Simulation summary

[HSE06+D3] monoclinic GaAl2Se3 [C2/m]: unit cell volume (Z = 4) = 613.0 Å³
[DFT-r2SCAN] tetragonal Sc5Ni2Bi [I4/mcm]: unit cell volume = 662.4 Å³, number of formula units Z = 4, volume per atom = 20.70 Å³
[Vashishta (force field)] monoclinic SiO2 [P21]: unit cell volume = 172.4 Å³, number of formula units Z = 4, volume per atom = 14.36 Å³
[r2SCAN+rVV10] triclinic Na2Bi2Fe3F17 [P-1]: unit cell volume = 331.9 Å³, number of atoms in the cell = 24
[DFT-PBEsol] cubic NbZnCu4 [F-43m]: unit cell volume (Z = 4) = 307.9 Å³
[rev-vdW-DF2] orthorhombic BaP2O4H4 [Ccce]: unit cell volume (44 atoms) = 583.8 Å³
[DFT-r2SCAN] YAg3 [I4/mmm]: unit cell volume (8 atoms) = 161.0 Å³
[DFT-HSE06] monoclinic MgZn5O6 [C2]: unit cell volume = 285.8 Å³, number of formula units Z = 2, volume per atom = 11.91 Å³
[DFT-HSE06] trigonal SrZn2F6 [P-31m]: unit cell volume = 129.3 Å³, number of atoms in the cell = 9
[DFT-r2SCAN] tetragonal In3Ga2P5 [I-4m2]: unit cell volume = 469.2 Å³, number of formula units Z = 2, volume per atom = 23.46 Å³
[DFT-PBEsol] monoclinic InGaO3 [C2/m]: unit cell volume (Z = 4) = 231.6 Å³
[r2SCAN+rVV10] orthorhombic PdSnSe [Pca21]: unit cell volume = 250.1 Å³, number of atoms in the cell = 12
[DFT-r2SCAN] trigonal Ti2C [P-3m1]: unit cell volume = 39.84 Å³, number of atoms in the cell = 3, volume per atom = 13.28 Å³
[SOGGA] Nb2H [C222]: unit cell volume (6 atoms) = 75.63 Å³, volume per atom = 12.61 Å³
[DFT-r2SCAN] tetragonal CuHg2GaSe4 [I-4]: unit cell volume = 406.0 Å³, number of atoms in the cell = 16, volume per atom = 25.38 Å³
[DFT-PBEsol] hexagonal ordered Pd2Ge0.5Si0.5 [P-6m2]: unit cell volume = 85.42 Å³, number of atoms in the cell = 6
[r2SCAN+D3(BJ)] Cs2TlVSe4 [I-42m]: unit cell volume (Z = 2) = 557.7 Å³
[r2SCAN+rVV10] monoclinic CsKIn2Sb8 [C2]: unit cell volume (24 atoms) = 914.2 Å³
[DFT-r2SCAN] Pd7BiP2 [I4/mmm]: unit cell volume (Z = 2) = 322.0 Å³
[rSCAN] tetragonal BeLi2Br4 [I-42m]: unit cell volume = 367.2 Å³, number of formula units Z = 2
[r2SCAN+rVV10] tetragonal TlAlSe2 [I4/mcm]: unit cell volume = 413.8 Å³, number of atoms in the cell = 16
[DFT-r2SCAN] LuYO3 [P3m1]: unit cell volume (Z = 1) = 65.55 Å³
[DFT-r2SCAN] trigonal GeC [P3m1]: unit cell volume = 119.1 Å³, number of atoms in the cell = 10, volume per atom = 11.91 Å³
[WC] AgS4I [I41/a]: unit cell volume (Z = 4) = 642.5 Å³
[vdW-DF-cx] monoclinic TaOBr2 [C2/m]: unit cell volume (16 atoms) = 391.0 Å³
[PET-OMAD-S+D3(BJ) (machine-learned potential)] orthorhombic InGa3SbAs3 [Pmm2]: unit cell volume = 195.8 Å³, number of formula units Z = 1
[DFT-r2SCAN] hexagonal RhAuZn [P63/mmc]: unit cell volume = 89.22 Å³, number of formula units Z = 2
[DFT-PBEsol] orthorhombic AuCu [Amm2]: unit cell volume = 61.34 Å³, number of atoms in the cell = 4
[DFT-HSE06] MoRu [Pm-3m]: unit cell volume (Z = 1) = 29.51 Å³
[MACE-MPA-0 (machine-learned potential)] Fe4Si3Ge5 [C2]: unit cell volume = 373.2 Å³, number of formula units Z = 2
[DFT-r2SCAN] AgNiAl2 [P-6m2]: unit cell volume (Z = 1) = 57.15 Å³
[DFT (LDA)] orthorhombic HfPdNiCu [Pmmm]: unit cell volume = 54.43 Å³, number of formula units Z = 1